DFT results

With r2SCAN meta-GGA, we obtain for CdTi₂B₂ (P6̄m2) a bulk modulus of 144 GPa.
Calculations on Mg substituting for Sc (site 5 of 5) in InSc5N5Sb (P3m1) (1 in 15) with DFT (PBEsol) yield a density of states within about 0.4 eV of the Fermi level of 0.166 states/eV per atom.
Calculations on AgLaSe₂ (P2₁/c) with r2SCAN meta-GGA yield a formation energy of -1.53 eV per atom.
Calculations on Nb₂Be₂O₅ (R3m) with r2SCAN meta-GGA yield a calculated band gap of 0.00 eV.
Calculations on rock-salt titanium carbide (Fm3̄m) ((001) in-plane biaxial strain of +0.8%) with r2SCAN meta-GGA yield a density of states within about 0.2 eV of the Fermi level of 0.130 states/eV per atom, a Drude plasma energy (mean over directions) of 3.765 eV, a Drude plasma energy (in the basal plane) of 3.765 eV, a Drude plasma energy (along c) of 3.765 eV, a resistivity times mean free path, ρλ (mean over directions) of 23.85 10⁻¹⁶ Ω m² and a resistivity times mean free path, ρλ (in the basal plane) of 23.90 10⁻¹⁶ Ω m².
With PBE+D3(BJ), we obtain for ordered Hf₀.₅Ti₀.₅I₄ (P2) (uniaxially strained by -1% along [100]) a calculated band gap of 0.98 eV.
With revPBE, we obtain for RuCuAg₂ (P3m1) (keeping the Ag₂CuAl lattice) (remark: doubtful) a largest spin moment on one atom of 0.601 μB.
Calculations on K2SnS3 (Cmc21) with r2SCAN+rVV10 yield a formation energy of -1.07 eV per atom.
With r2SCAN meta-GGA, we obtain for IrMgBa₂O₆ (Fm3̄m) a magnetic moment of 0.00 μB per atom.
With PET-OMAD-S (machine-learned potential), we obtain for TaHfN₂ (P6̄m2) a lowest optical phonon at the zone centre (negative if imaginary) of 114.2 cm⁻¹.
Calculations on CsMn2PSe (I4mm) with r2SCAN+rVV10 yield a density of 4.65 g/cm³, an energy above competing phases of 2 meV/atom and a cohesive energy of 3.74 eV/atom.
With r2SCAN meta-GGA, we obtain for BeRuSi (Cmcm) a density of 6.83 g/cm³, an energy above competing phases of 87 meV/atom, a cohesive energy of 5.48 eV/atom and a states at Fermi level of 0.03 per eV per atom.